Computed values

r²SCAN gives Ca3Ga3Si2 (Cmcm) a Ca 3d PDOS at E$_{F}$ (states/eV/Ca atom) of 0.36, a Ga 4s PDOS at E$_{F}$ (states/eV/Ga atom) of 0.028, a Ga 4p PDOS at E$_{F}$ (states/eV/Ga atom) of 0.29 and a Si 3p PDOS at E$_{F}$ (states/eV/Si atom) of 0.14.

r²SCAN gives Ag$_{4}$Se$_{2}$F (Cmcm) an Ag 4d PDOS at E$_{F}$ (states/eV/Ag atom) of 0.11, a Se 4p PDOS at E$_{F}$ (states/eV/Se atom) of 0.43 and a F 2p PDOS at E$_{F}$ (states/eV/F atom) of 0.056.

r²SCAN+rVV10 predicts that Y$_{4}$As$_{3}$ (R$\bar{3}$m) has an Y 4d PDOS at E$_{F}$ (states/eV/Y atom) of 0.68, an As 4s PDOS at E$_{F}$ (states/eV/As atom) of 0.002 and an As 4p PDOS at E$_{F}$ (states/eV/As atom) of 0.049.

r²SCAN predicts that Ca4Pd2Cu (Cm) has a Ca 3d PDOS at E$_{F}$ (states/eV/Ca atom) of 0.31, a Pd 4d PDOS at E$_{F}$ (states/eV/Pd atom) of 0.062 and a Cu 3d PDOS at E$_{F}$ (states/eV/Cu atom) of 0.033.

r²SCAN gives IrMo$_{5}$Nb$_{6}$ (Immm) a Nb 4d PDOS at E$_{F}$ (states/eV/Nb atom) of 0.33, a Mo 4d PDOS at E$_{F}$ (states/eV/Mo atom) of 0.60 and an Ir 5d PDOS at E$_{F}$ (states/eV/Ir atom) of 0.37.

r²SCAN gives WTb$_{3}$B$_{7}$ (Cmcm) a Tb 5d PDOS at E$_{F}$ (states/eV/Tb atom) of 0.22, a W 5d PDOS at E$_{F}$ (states/eV/W atom) of 0.30 and a B 2p PDOS at E$_{F}$ (states/eV/B atom) of 0.056.

r²SCAN predicts that CsCl-type plutonium arsenide has a Pu 6d PDOS at E$_{F}$ (states/eV/Pu atom) of 0.21, a Pu 5f PDOS at E$_{F}$ (states/eV/Pu atom) of 1.21, an As 4s PDOS at E$_{F}$ (states/eV/As atom) of 0.001 and an As 4p PDOS at E$_{F}$ (states/eV/As atom) of 0.065.

r²SCAN predicts that RuNi$_{3}$Y$_{2}$As$_{4}$ (P$\bar{4}$m2) has an Y 4d PDOS at E$_{F}$ (states/eV/Y atom) of 0.25, a Ni 3d PDOS at E$_{F}$ (states/eV/Ni atom) of 0.20, a Ru 4d PDOS at E$_{F}$ (states/eV/Ru atom) of 0.56, an As 4s PDOS at E$_{F}$ (states/eV/As atom) of 0.018 and an As 4p PDOS at E$_{F}$ (states/eV/As atom) of 0.13.

r²SCAN+rVV10 predicts that BiSc$_{2}$Te (R3m) has a Sc 3d PDOS at E$_{F}$ (states/eV/Sc atom) of 0.83, a Bi 6s PDOS at E$_{F}$ (states/eV/Bi atom) of 0.002, a Bi 6p PDOS at E$_{F}$ (states/eV/Bi atom) of 0.043, a Te 5s PDOS at E$_{F}$ (states/eV/Te atom) of 0.003 and a Te 5p PDOS at E$_{F}$ (states/eV/Te atom) of 0.036.

r²SCAN predicts that Sc4Ag3 (I4/mmm) has a Sc 3d PDOS at E$_{F}$ (states/eV/Sc atom) of 0.68 and an Ag 4d PDOS at E$_{F}$ (states/eV/Ag atom) of 0.033.

r²SCAN predicts that Cu$_{15}$Rh$_{2}$Sr$_{2}$ (R$\bar{3}$m) has a Sr 4d PDOS at E$_{F}$ (states/eV/Sr atom) of 0.42, a Rh 4d PDOS at E$_{F}$ (states/eV/Rh atom) of 1.44 and a Cu 3d PDOS at E$_{F}$ (states/eV/Cu atom) of 0.12.

r²SCAN gives Fe2Co (P21/m) a Fe 3d PDOS at E$_{F}$ (states/eV/Fe atom) of 0.28 and a Co 3d PDOS at E$_{F}$ (states/eV/Co atom) of 0.28.

r²SCAN predicts that barium rhodate (P6$_{3}$/mmc) has a Ba 5d PDOS at E$_{F}$ (states/eV/Ba atom) of 0.075, a Rh 4d PDOS at E$_{F}$ (states/eV/Rh atom) of 1.17 and an O 2p PDOS at E$_{F}$ (states/eV/O atom) of 0.35.

r²SCAN predicts that PdIr$_{4}$Sc$_{5}$ (P4/mmm) has a Sc 3d PDOS at E$_{F}$ (states/eV/Sc atom) of 0.22, an Ir 5d PDOS at E$_{F}$ (states/eV/Ir atom) of 0.14 and a Pd 4d PDOS at E$_{F}$ (states/eV/Pd atom) of 0.16.

r²SCAN gives MnZn2 (I4/mmm) a Mn 3d PDOS at E$_{F}$ (states/eV/Mn atom) of 0.52 and a Zn 3d PDOS at E$_{F}$ (states/eV/Zn atom) of 0.009.

r²SCAN predicts that AlCuSi (F$\bar{4}$3m) has a Cu 3d PDOS at E$_{F}$ (states/eV/Cu atom) of 0.086, an Al 3p PDOS at E$_{F}$ (states/eV/Al atom) of 0.090 and a Si 3p PDOS at E$_{F}$ (states/eV/Si atom) of 0.18.

r²SCAN predicts that RuNb$_{5}$Ta$_{2}$ (Pbam) has a Ta 5d PDOS at E$_{F}$ (states/eV/Ta atom) of 0.75, a Nb 4d PDOS at E$_{F}$ (states/eV/Nb atom) of 0.81 and a Ru 4d PDOS at E$_{F}$ (states/eV/Ru atom) of 0.36.

r²SCAN predicts that PtFe$_{2}$Mn (I4/mmm) has a Mn 3d PDOS at E$_{F}$ (states/eV/Mn atom) of 0.40, a Fe 3d PDOS at E$_{F}$ (states/eV/Fe atom) of 0.71 and a Pt 5d PDOS at E$_{F}$ (states/eV/Pt atom) of 0.26.

r²SCAN predicts that AlCo$_{9}$La$_{2}$ (Cmmm) has a La 5d PDOS at E$_{F}$ (states/eV/La atom) of 0.52, a La 4f PDOS at E$_{F}$ (states/eV/La atom) of 0.076, a Co 3d PDOS at E$_{F}$ (states/eV/Co atom) of 0.73 and an Al 3p PDOS at E$_{F}$ (states/eV/Al atom) of 0.40.

r²SCAN predicts that Rh$_{2}$NiMgC (P4/mmm) has a Ni 3d PDOS at E$_{F}$ (states/eV/Ni atom) of 0.23, a Rh 4d PDOS at E$_{F}$ (states/eV/Rh atom) of 0.15 and a C 2p PDOS at E$_{F}$ (states/eV/C atom) of 0.042.

r²SCAN gives Ca3Ag11 (Immm) a Ca 3d PDOS at E$_{F}$ (states/eV/Ca atom) of 0.34 and an Ag 4d PDOS at E$_{F}$ (states/eV/Ag atom) of 0.032.

r²SCAN gives In$_{2}$Rh$_{4}$LaCa (P$\bar{6}$m2) a Ca 3d PDOS at E$_{F}$ (states/eV/Ca atom) of 0.20, a La 5d PDOS at E$_{F}$ (states/eV/La atom) of 0.34, a La 4f PDOS at E$_{F}$ (states/eV/La atom) of 0.050, a Rh 4d PDOS at E$_{F}$ (states/eV/Rh atom) of 0.55, an In 5s PDOS at E$_{F}$ (states/eV/In atom) of 0.077 and an In 5p PDOS at E$_{F}$ (states/eV/In atom) of 0.31.

r²SCAN predicts that ZnAuTi (P6$_{3}$/mmc) has a Ti 3d PDOS at E$_{F}$ (states/eV/Ti atom) of 1.11, an Au 5d PDOS at E$_{F}$ (states/eV/Au atom) of 0.078 and a Zn 3d PDOS at E$_{F}$ (states/eV/Zn atom) of 0.010.

r²SCAN predicts that La2Ir4CuAs3 (P-4m2) has a La 5d PDOS at E$_{F}$ (states/eV/La atom) of 0.35, a La 4f PDOS at E$_{F}$ (states/eV/La atom) of 0.068, an Ir 5d PDOS at E$_{F}$ (states/eV/Ir atom) of 0.33, a Cu 3d PDOS at E$_{F}$ (states/eV/Cu atom) of 0.15, an As 4s PDOS at E$_{F}$ (states/eV/As atom) of 0.018 and an As 4p PDOS at E$_{F}$ (states/eV/As atom) of 0.17.